Calculated properties

compound  space group  method  result
ScTiNi2H6  Amm2, orthorhombic  r²SCAN  unit cell volume 145.0 Å³; number of formula units Z 2
Cs2Cu5Au13  C2/m, monoclinic  PBE  unit cell volume 912.8 Å³; number of formula units Z 2
Cs2HgSe2  I4/mmm, tetragonal  LDA  unit cell volume (Z = 2) 433.3 Å³
BaSrPb2O6  Imm2, orthorhombic  PBEsol  unit cell volume (20 atoms) 304.8 Å³
In4AlSb5  R3m, rhombohedral  HSE06  unit cell volume (hexagonal axes) 1016 Å³; number of formula units Z 3
CeFe2Zn3  P6/mmm  PET-OMat-S (machine-learned potential)  unit cell volume (Z = 1) 96.86 Å³
galena (lead sulfide)  Fm-3m, cubic  PET-OMat-S (machine-learned potential)  unit cell volume (Z = 4) 216.3 Å³
LaRh2Pd4  I4/mmm, tetragonal  HSE06  unit cell volume (Z = 2) 237.8 Å³